| Compound | Space group | Method | Result |
|---|---|---|---|
| Mg₄NbRh₅ | P4/mmm | r2SCAN+D3(BJ) | unit cell volume (10 atoms) 148.3 Å³ |
| Zr₂GeSiO₈ | I4̄ | DFT (PBEsol) | unit cell volume 242.5 Å³; number of formula units Z 2; volume per atom 10.10 Å³ |
| Cs₂EuO₂ | P1̄ | DFT (r2SCAN) | unit cell volume 687.2 Å³; number of formula units Z 3 |
| LaZn₂ | P6/mmm | DFT (PBE) | unit cell volume 68.70 Å³; number of atoms in the cell 3 |
| Pt₄SiGe₃ | Pm | DFT (r2SCAN) | unit cell volume 128.9 Å³; number of formula units Z 1 |
| tetragonal CsAuI₃ perovskite | I4/mmm | optB88-vdW | unit cell volume (20 atoms) 826.8 Å³ |
| rocksalt cesium hydride | Fm3̄m | PBEsol, at 300 K with vibrations, on the crystal relaxed again in that | unit cell volume (8 atoms) 259.5 Å³ |
| ScYAl2O6 | R32 | MACE-MPA-0 (machine-learned potential) | unit cell volume (hexagonal axes, 30 atoms) 301.0 Å³ |